RaLa2Cr2TiO9 in Cmmm was studied in r2SCAN+U, where its maximum spin moment within an atomic sphere equals 2.34 μB.
Within r2SCAN+U+rVV10, Cs$_3$CoI$_5$ in Pnma is found to have a maximum spin moment within an atomic sphere of 2.58 μB and an altermagnetic stabilisation energy, min E$_{other}$ − min E$_{AM}$ of -1.3 meV per magnetic atom.